Computed values

## ordered VW0.5Mo2.5 (#139)
r2SCAN meta-GGA results
interband ε_2 at 0.5 eV: 36
interband ε_2 at 0.75 eV: 26
interband ε_2 at 1 eV: 36
interband ε_2 at 1.25 eV: 37
interband ε_2 at 1.5 eV: 34
interband ε_2 at 2 eV: 26

## Ti-W-Rh compound Ti6WRh5 (#65)
r2SCAN meta-GGA results
interband ε_2 at 0.5 eV: 60
interband ε_2 at 0.75 eV: 31
interband ε_2 at 1 eV: 26
interband ε_2 at 1.25 eV: 27
interband ε_2 at 1.5 eV: 28
interband ε_2 at 2 eV: 30

## Zr2AuGa (P4/mmm)
r2SCAN meta-GGA results
interband ε_2 at 3 eV: 12
interband ε_2 at 5 eV: 11

## Cu2Ag7 (I4/mmm)
r2SCAN meta-GGA results
interband ε_2 at 0.5 eV: 17
interband ε_2 at 0.75 eV: 8.2
interband ε_2 at 1 eV: 4.2
interband ε_2 at 1.25 eV: 1.7
interband ε_2 at 1.5 eV: 1.1
interband ε_2 at 2 eV: 1.5